With DFT (r2SCAN), we obtain for LiGdRhSb [F-43m] a ⟨V_Bader⟩(Li) of 3.5 Å^3, a ⟨V_Bader⟩(Gd) of 17.8 Å^3, a ⟨V_Bader⟩(Rh) of 23.1 Å^3 and a ⟨V_Bader⟩(Sb) of 29.3 Å^3.
Calculations on AgIn4 [I4/m] with DFT (r2SCAN) yield a ⟨V_Bader⟩(Ag) of 22.3 Å^3 and a ⟨V_Bader⟩(In) of 24.2 Å^3.
Calculations on Y2PdGa [P2_1/m] with DFT (r2SCAN) yield a ⟨V_Bader⟩(Y) of 17.1 Å^3, a ⟨V_Bader⟩(Pd) of 29.8 Å^3 and a ⟨V_Bader⟩(Ga) of 28.4 Å^3.
Calculations on Zr3PdPt2In3 [P-62m] with DFT (r2SCAN) yield a ⟨V_Bader⟩(Zr) of 14.7 Å^3, a ⟨V_Bader⟩(Pd) of 20.6 Å^3, a ⟨V_Bader⟩(Pt) of 26.0 Å^3 and a ⟨V_Bader⟩(In) of 19.5 Å^3.
Calculations on LiAc2BiO6 [P21/c] with DFT (r2SCAN) yield a ⟨V_Bader⟩(Li) of 3.2 Å^3, a ⟨V_Bader⟩(Bi) of 11.9 Å^3, a ⟨V_Bader⟩(Ac) of 21.2 Å^3 and a ⟨V_Bader⟩(O) of 14.3 Å^3.
Calculations on KNiAsO4·H2O [Pmn2_1] with r2SCAN+U yield a ⟨V_Bader⟩(K) of 20.0 Å^3, a ⟨V_Bader⟩(Ni) of 9.0 Å^3, a ⟨V_Bader⟩(H) of 1.7 Å^3, a ⟨V_Bader⟩(As) of 7.7 Å^3 and a ⟨V_Bader⟩(O) of 15.0 Å^3.
Calculations on CaYPdAu [F-43m] with DFT (r2SCAN) yield a ⟨V_Bader⟩(Ca) of 13.1 Å^3, a ⟨V_Bader⟩(Y) of 16.0 Å^3, a ⟨V_Bader⟩(Pd) of 28.4 Å^3 and a ⟨V_Bader⟩(Au) of 31.0 Å^3.
Calculations on Y11Pd4Al9 [Cmmm] with DFT (r2SCAN) yield a ⟨V_Bader⟩(Y) of 17.0 Å^3, a ⟨V_Bader⟩(Pd) of 26.4 Å^3 and a ⟨V_Bader⟩(Al) of 27.8 Å^3.
With DFT (r2SCAN), we obtain for Mn2NiRhN [P4/mmm] a ⟨V_Bader⟩(Mn) of 9.8 Å^3, a ⟨V_Bader⟩(Ni) of 10.7 Å^3, a ⟨V_Bader⟩(Rh) of 18.8 Å^3 and a ⟨V_Bader⟩(N) of 8.6 Å^3.
Calculations on NbMoNi14 [P4/mmm] with DFT (r2SCAN) yield a ⟨V_Bader⟩(Nb) of 11.8 Å^3, a ⟨V_Bader⟩(Mo) of 12.7 Å^3 and a ⟨V_Bader⟩(Ni) of 11.0 Å^3.
With r2SCAN+rVV10, we obtain for Ag5Sn2Se7 [C2] a ⟨V_Bader⟩(Ag) of 23.3 Å^3, a ⟨V_Bader⟩(Sn) of 21.9 Å^3 and a ⟨V_Bader⟩(Se) of 30.9 Å^3.
Calculations on Ag3Sc3TiS8 [R-3m] with DFT (r2SCAN) yield a ⟨V_Bader⟩(Ag) of 18.6 Å^3, a ⟨V_Bader⟩(Sc) of 10.1 Å^3, a ⟨V_Bader⟩(Ti) of 9.0 Å^3 and a ⟨V_Bader⟩(S) of 25.9 Å^3.
With r2SCAN+rVV10, we obtain for Tl5Te3 [I4/mcm] a ⟨V_Bader⟩(Tl) of 28.3 Å^3 and a ⟨V_Bader⟩(Te) of 37.5 Å^3.
With DFT (r2SCAN), we obtain for Ca4InGa [C2/c] a ⟨V_Bader⟩(Ca) of 18.7 Å^3, a ⟨V_Bader⟩(In) of 72.6 Å^3 and a ⟨V_Bader⟩(Ga) of 43.1 Å^3.
Calculations on BaPtGa2 [Cmcm] with DFT (r2SCAN) yield a ⟨V_Bader⟩(Ba) of 27.8 Å^3, a ⟨V_Bader⟩(Pt) of 26.0 Å^3 and a ⟨V_Bader⟩(Ga) of 20.6 Å^3.
With DFT (r2SCAN), we obtain for La2IrPdAu [P4/nmm] a ⟨V_Bader⟩(La) of 21.7 Å^3, a ⟨V_Bader⟩(Ir) of 32.8 Å^3, a ⟨V_Bader⟩(Pd) of 18.7 Å^3 and a ⟨V_Bader⟩(Au) of 26.4 Å^3.